[r2SCAN] Sr3MgIn2 (P4/mmm): ε″ (interband, 3 eV) = 5.3, ε″ (interband, 5 eV) = 3.0
[PET-OMAD-S (machine-learned potential)] Ta₂V₃W (R-3m, no. 166), under biaxial strain of +1% in the (11-20) plane: atomic volume = 15.3 A^3/atom
[r2SCAN] NiTaNb2W4 (C2/m), -3% biaxial strain in the (001) plane: longest Ta bond length in the first coordination shell = 2.815 Å, out-of-plane strain ε_⊥ for the (001) orientation = 3.083 %
[HSE06] K₂NaGaAs₂ (Ibam, no. 72): computed electronic band gap = 1.70 eV
[PBE+U] hexagonal CrH (P63/mmc): C33 = 132 GPa, C44 = 40.2 GPa, C66 = 51.5 GPa
[r2SCAN] Ac₅Pb₃Ge (P6₃/mcm, no. 193): density = 9.04 g/cm^3, energy relative to the most stable decomposition products = 45 meV/atom, atomization energy per atom = 4.09 eV per atom, electronic DOS g(E_F) = 0.81 per eV per atom
[r²SCAN shifted to the HSE06 gap] LiNiPaSe3 (P21/m): computed onset–gap separation (E_onset − E_gap) = 0.05 eV, direct absorption edge (α = 10 μm⁻¹) = 0.99 eV, direct absorption coefficient at 589 nm = 40 per μm, ideal solar cell efficiency η (thickness L = 0.5 μm, direct absorption) = 26.0 %
[r2SCAN] Ba₂Zn₂B₆O₁₃ (P-1, no. 2), neutral vacancy on the O sublattice, 2i site at (0.47, 0.87, 0.42), O-rich conditions: formation energy before relaxation = 6.26 eV, variation of the total magnetic moment = 0.0 μB
[r2SCAN] Bi₃In₅S₁₂ (C2/m, no. 12): mean Bi Bader volume = 22.6 Å^3, mean In Bader volume = 15.4 Å^3, mean S Bader volume = 26.9 Å^3
[r2SCAN] AgCuVO₄ (Pnma, no. 62): nearest-neighbour V–O distance = 1.68 Å, nearest-neighbour Cu–O distance = 1.92 Å, nearest-neighbour Ag–O distance = 2.29 Å
[r²SCAN+U ΔSCF, scaled to measurement] NaBa₄Lu₃H₆O₆ (P2₁/c, no. 14): estimated E_abs (Ce³⁺, lowest 4f→5d) = 2.06 eV
[LDA] Sc₄AsSe₄ (I4/m, no. 87), (110) surface, film thickness 6.0 Å: computed electronic band gap = 0.00 eV